Calculated properties

crystal & space group & case & functional & remark & result \\
\hline
La3In & I4/mmm & - & r²SCAN & - & saturation magnetisation μ_0M_s 0.063 T; Fermi-level spin polarization 18 % \\
dimorphite (As$_{4}$S$_{3}$) & - & - & r2SCAN+rVV10 & - & m$_{e}$* along a 0.86 mₑ; electron effective mass along b 1.8 mₑ; m$_{e}$* along c 2.0 mₑ \\
α-O$_{2}$Te & - & point defect Sn$_\text{Te}$, at the allowed chemical potentials that minimize its formation energy & r2SCAN with HSE06 band edges & further charges may be stable & formation energy ΔE$_{f}$ with the Fermi level at the center of the bandgap 2.20 eV \\
HfPtS$_{2}$Se$_{2}$ & P3m1 & neutral point defect F$_\text{i}$, simulation box of 24 atoms & r2SCAN+D3(BJ) & - & calculated maximum bandgap in the neighbourhood of the Fermi energy 1.148 eV; calculated electronic gap between occupied and empty levels 0.000 eV \\